Simulation summary

When NaGa(TeO3)2 (Pbca) is calculated with r²SCAN, the hole eff. mass (b direction) is 3.1 m₀, the m*_h,a is 4.3 m₀ and the c-axis hole effective mass is 4.7 m₀. We ran r2SCAN+rVV10 on amorphous Sn79Ge16Ga5 oxide (remark: a learned potential made the glass) and found that its isochoric specific heat capacity from harmonic phonons at 100 K is 0.161 J/(g K), its isochoric specific heat capacity from harmonic phonons at 150 K is 0.243 J/(g K), its isochoric specific heat capacity from harmonic phonons at 200 K is 0.307 J/(g K), its isochoric specific heat capacity from harmonic phonons at 250 K is 0.356 J/(g K), its isochoric specific heat capacity from harmonic phonons at 300 K is 0.392 J/(g K) and its isochoric specific heat capacity from harmonic phonons at 400 K is 0.440 J/(g K). We ran r²SCAN on ZrGaScZnN4 (R3m, rhombohedral) and found that its theoretical density is 5.74 g/cm3, its E_hull (compound itself excluded from the hull) is 1 meV per atom and its cohesive energy is 5.42 eV atom⁻¹. We ran PBEsol+DMFT at 600 K with a fixed double counting on Ni10Co13B6 (Fm-3m, cubic) (double counting: fixed, bands: pbesol, kelvin: 600) and found that its magnetic-ion share of the DMFT DOS at the gap edge where that share is smaller (0 if gapless or if a wide band sets the gap) is 0.00 %. When Rh2CoTi3 (P4/mmm, tetragonal) is calculated with r²SCAN, the mean atomic volume is 14 Å³ per atom. We ran r²SCAN on In2Zn2Sr (I4/mmm, tetragonal) and found that its plasma frequency ω_p is 5.80 eV, its root mean square (RMS) electron velocity on the Fermi surface is 9.54 ×10⁵ m/s, its ρλ is 14.3 ×10⁻¹⁶ Ω m², its lowest plasma frequency ω_p is 5.69 eV, its maximum plasma energy ħω_p is 6.01 eV and its product of bulk resistivity and mean free path (ρ_0λ) along the optimal axis is 14.2 ×10⁻¹⁶ Ω m². We ran r²SCAN on Sn3In (P21/m, monoclinic) and found that its mean atoms-in-molecules (AIM) basin volume for In is 27.4 Å^3 and its mean atoms-in-molecules (AIM) basin volume for Sn is 28.9 Å^3. When BaBiO(BO3) (Pnma) is calculated with r²SCAN, the n-type DOS effective mass is 1.3 m₀, the effective density of states in the conduction band at 300 K is 3.6e+19 per cm³, the CB1–CB2 separation is 0.00 eV, the effective hole mass is 6.2 m₀, the valence-band density-of-states effective mass is 12 m₀ and the effective density of states in the valence band at 300 K is 1e+21 per cm³. When TaVPd4 (Pmmm) is calculated with r²SCAN, the DOS at E_F with SOC is 0.60 per eV per atom. When ZrC(100)/NbP(001), lattice match 2 is calculated with r2SCAN+rVV10, the shortest distance across the interface is 2.26 angstrom. We ran HSE06 on the (112) surface of Zr2Ni2GaBi (I-42d) (ending in Zr over Zr and 2 Ni, from the bulk band edges) and found that its valence band maximum below the vacuum level is 3.6 eV. We ran r2SCAN+rVV10 on InRb2Cs3I6 (C2/m, monoclinic) and found that its nearest-neighbour bond length d(In–I) is 3.54 angstrom, its nearest-neighbour bond length d(Rb–I) is 3.64 angstrom and its nearest-neighbour bond length d(Cs–I) is 3.79 angstrom. We ran r²SCAN on NaCr2S4 (P2/m) and found that its mean atomic volume is 20 Å³ per atom. We ran HSE06 on GaZnY (P63mc, hexagonal) (at a pressure of 8 GPa) and found that its calculated energy gap is 0.0 eV. We ran LDA on Al2GaSb3 (C222, orthorhombic) and found that its heat of formation is -0.2 eV atom⁻¹. When Zn2Au3Ca2 (C2/m, monoclinic) is calculated with r²SCAN, the plasma frequency ω_p is 5.36 eV, the root mean square (RMS) electron velocity on the Fermi surface is 6.78 ×10⁵ m/s, the ρλ is 12.9 ×10⁻¹⁶ Ω m², the lowest plasma frequency ω_p is 4.53 eV, the maximum plasma energy ħω_p is 5.75 eV and the product of bulk resistivity and mean free path (ρ_0λ) along the optimal axis is 11.4 ×10⁻¹⁶ Ω m². We ran r²SCAN on OsBiRbO6 (P312, trigonal) and found that its basal-plane hole effective mass is 0.85 m₀. When Ga5Cu2La (Immm, orthorhombic) is calculated with r²SCAN, the imaginary part of the dielectric constant due to interband transitions at 0.5 eV is 77, the imaginary part of the dielectric constant due to interband transitions at 0.75 eV is 53, the imaginary part of the dielectric constant due to interband transitions at 1 eV is 39, the imaginary part of the dielectric constant due to interband transitions at 1.25 eV is 40, the imaginary part of the dielectric constant due to interband transitions at 1.5 eV is 40 and the imaginary part of the dielectric constant due to interband transitions at 2 eV is 34. We ran r²SCAN on UCr3Na4O14 (P-1, triclinic) and found that its O 2p orbital occupancy per atom is 4.7 and its occupied O 2p band centre relative to the VBM is -2.04 eV. We ran r²SCAN on Sc2B2N (R-3m, rhombohedral) and found that its shear modulus is 181 GPa and its E-modulus is 418 GPa. We ran PET-MAD-S 1.6 (machine-learned potential) on Ca2AgAu3Ge2S4Se4 (P2) and found that its heat of formation is -0.7 eV atom⁻¹. We ran HSE06 on Ru2ZrHfSb2 (P-4m2, tetragonal) (-1.2% strain applied along the [110] axis) and found that its calculated energy gap is 0.0 eV. When Ru4NbZr5 (P4/mmm, tetragonal) is calculated with r²SCAN, the B_0 is 174 GPa. We ran r²SCAN on NiMg4Y (Pmma, orthorhombic) and found that its CIE 1976 lightness is 86, its a* is -2, its CIE b* is 3 and its C* is 4.